| crystal | space group | system | theory | remark | result |
|---|---|---|---|---|---|
| ordered PbZr₀.₅Ti₀.₅O₃ | No. 160 | Mo interstitial, in the growth that favours it most | r2SCAN with HSE06 band edges | further charges may be stable | defect formation energy E^f for a mid-gap Fermi level 3.90 eV |
| Cu₃Ba₇H₁₇ | No. 159 | - | r²SCAN | - | energy above the hull (EAH) 1 meV/atom; crystal binding energy relative to isolated atoms 2.95 eV atom⁻¹; theoretical density 4.34 g/cc |
| BiScO4 | Cmmm | Sc vacancy | r2SCAN with HSE06 band edges | - | charge-state transition level (+2/+3) referenced to the VBM 0.79 eV; charge-state transition level (+2/+3) under the CBM 0.95 eV; charge-state transition level (+1/+2) referenced to the VBM 0.90 eV; charge-state transition level (+1/+2) under the CBM 0.85 eV |
| SrMg3Rh2 | P6/mmm | - | r²SCAN | - | G 30.6 GPa; E 79.4 GPa; Poisson's ratio 0.30; theoretical density 4.87 g/cc; bulk modulus 65.4 GPa; universal elastic anisotropy (A_U) 0.02 |
| CuFeP₂O₈ | No. 146 | - | r2SCAN+U | - | net magnetic moment μ 0.08 μB per atom |
| O₆₀Y₄₀ glass | - | electrons trapped by the film itself, mean over sites | HSE | this method failed its lab check; a learned potential made the glass | charge-state transition level (-1/0) referenced to the VBM 4.74 eV; charge-state transition level (-1/0) under the CBM 0.46 eV; charge-state transition level (-2/-1) referenced to the VBM 4.90 eV; charge-state transition level (-2/-1) under the CBM 0.29 eV; charge-state transition level (-2/0) referenced to the VBM 4.82 eV; charge-state transition level (-2/0) under the CBM 0.37 eV |
| Cu7BiO12 | Im-3 | neutral O vacancy, 40-atom cell, from the pure elements | HSE | doubtful: it includes the strain energy of another functional's geometry | formation energy -0.29 eV |
| Pt₃STeSe₄ | No. 1 | - | HSE06+D3(BJ) | doubtful: it relaxed to a cell whose proportions differ from the given one's by over 8% | average volume per atom 19.4 Å3/atom |
| BaP₃ | No. 14 | at 300 K | r2SCAN+rVV10 | - | phonon frequency below which 50% of the heat is carried 40 1/cm; phonon frequency below which 90% of the heat is carried 95 1/cm |
| Sc3RhNi2Sn3 | P-62m | - | GGA-PBEsol | - | bulk modulus B_0 120 GPa |
| Ge₃₂Sb₂₇Te₂₄Se₁₇ glass | - | - | r2SCAN+rVV10 | a learned potential made the glass | density (d) 5.492 g/cc; E 29.763 GPa; average coordination number Z 2.997; average distance between bonded atoms 2.675 Å; ΔE_form 0.013 eV atom⁻¹ |
| In2O3 | P63/mmc | at 4 GPa | LDA | - | minimum optical phonon frequency ω_min at the Γ point (imaginary modes negative) 67.80 1/cm |
| C₄₉-TiSi₂–ZnSe (001) interface | - | - | r2SCAN with HSE06 band edges | this method failed a lab check: a barrier's change between two contacts on one III–V crystal; this method failed a lab check: a barrier's change between two nitrides or other such compounds on Si or Ge | barrier height Φ_Bn 0.869 eV; barrier height Φ_Bp 1.42 eV |
| BiO₄N | No. 39 | - | r2SCAN+rVV10 | - | average volume per atom 13.1 Å3/atom |
| Ir₄La₃P₄ | No. 71 | - | r²SCAN | - | ε′(633 nm) 11; imaginary part of the relative permittivity at 633 nm 15 |
| Ir₃RhY₂Si₄ | No. 115 | - | r²SCAN | - | EFG tensor eigenvalue V_zz for Y -3.72 ×10²¹ V/m²; η_Q(Y) 0.14; EFG tensor eigenvalue V_zz for Rh -2.15 ×10²¹ V/m²; η_Q(Rh) 0.00 |
| PdCoSc₂ | No. 123 | - | r²SCAN | - | unscreened Drude plasma energy 5.29 eV; lowest principal unscreened plasma frequency 4.75 eV; lowest bulk plasmon energy 11.75 eV; plasmonic figure of merit −ε′/ε″ at 633 nm 0.01; solar absorptivity of the opaque material 46 %; VLT (10 nm film) 37 % |
| AlMn | No. 221 | - | GGA-PBEsol | - | average volume per atom 12.4 Å3/atom |
| AgPd₃Mn | No. 11 | - | r²SCAN | - | avg. Bader vol. (Mn) 11.3 Å^3; avg. Bader vol. (Pd) 16.7 Å^3; avg. Bader vol. (Ag) 15.7 Å^3 |
| Tl3PbIn3Br8 | R-3m | - | r2SCAN+rVV10 shifted to the HSE06 gap | - | static index of refraction (electronic only) 2.22; ε_inf 4.95; optical constant n at 589 nm 2.42; optical birefringence (λ → ∞) 0.000; Δn(589 nm) 0.004; direct absorption edge (α = 1 μm⁻¹) 2.39 eV |
| spinel V₂FeO₄ | - | - | B3LYP | - | shear modulus of a randomly oriented polycrystal 63.6 GPa; E_iso 170 GPa; isotropic Poisson's ratio 0.339; stiffness matrix element C11 232 GPa; stiffness matrix element C12 149 GPa; stiffness matrix element C13 149 GPa |
| Gd₂SiO₅ | No. 15 | neutral vacancy on the Si sublattice, Si-rich | r²SCAN | - | formation energy 13.15 eV |
| Zn₂Au₂Cu₂Pd | No. 12 | - | r²SCAN | - | shortest Cu–Zn bond length 2.63 Å; shortest Pd–Zn bond length 2.67 Å; shortest Au–Zn bond length 2.69 Å |
| Ga₂AgPd₂Sc(112̄0) surface | No. 164 | 8.8 Å film | r²SCAN | - | electronic DOS in a window of about ±0.2 eV centered on the Fermi energy 0.455 states/eV per atom |